{"formula": "Ce₂Zn₃Ge₆", "sg": "Cmcm", "xc": "r2SCAN", "density of states at the Fermi energy [per eV per atom]": 0.31}
{"formula": "Co₂V₃W(PO₄)₆", "sg": "P1", "xc": "r2SCAN+U", "valence band effective density of states Nv at room temperature [cm⁻³]": 6.1e+20, "energy separation to the next valence band of the same spin [eV]": 0.14, "energy separation between the spin-up and spin-down valence-band maxima [eV]": 0.06}
{"formula": "Ba₂BiBr", "sg": "R3̄m", "xc": "r2SCAN+rVV10", "EFG tensor eigenvalue Vzz for Ba [×10²¹ V/m²]": 5.43, "EFG asymmetry (Ba)": 0.00, "Ba quadrupolar coupling constant CQ (absolute value) [MHz]": 31.0, "highest NQR transition frequency for Ba [MHz]": 15.5, "EFG tensor eigenvalue Vzz for Bi [×10²¹ V/m²]": 14.3, "EFG asymmetry (Bi)": 0.00}
{"formula": "C₂FNO", "sg": "P1̄", "xc": "r2SCAN+D3(BJ)", "ΔEf [eV per atom]": -0.49}
{"formula": "AgCuHgGeSe₄", "sg": "I4̄", "case": "-0.5% (100) biaxial strain", "xc": "PET-MAD-S 1.6+D3(BJ) (machine-learned potential)", "lowest zone-centre optic mode frequency (negative when imaginary) [cm^-1]": 19.53}
{"formula": "Mn2HfWO8", "sg": "Cmmm", "xc": "r2SCAN+U", "highest lattice vibrational frequency [cm^-1]": 815, "phonon band centre [cm^-1]": 375, "Debye temperature θD from the average phonon frequency [K]": 720, "largest phonon DOS gap [cm^-1]": 12, "phonon zero-point energy EZP [meV/atom]": 69.8, "specific heat at constant volume at 298 K [J/g·K]": 0.373}
{"formula": "K3SbS4", "sg": "I-43m", "xc": "r2SCAN", "Kurtz–Perry effective second-harmonic generation coefficient dKP [pm/V]": 10.5, "maximum SHG coefficient d for parallel pump and harmonic polarizations [pm/V]": 14.4, "refractive index": 1.949, "Miller's rule coefficient Δ [pm/V]": 0.480}
{"formula": "Cs₂NiRhS₄", "sg": "P2/c", "xc": "PBEsol+DMFT", "maximum dynamically screened moment of a d shell in the paramagnetic state [Bohr magnetons]": 0.672, "largest instantaneous d-shell magnetic moment [Bohr magnetons]": 1.215, "mass enhancement m*/m": 1.963}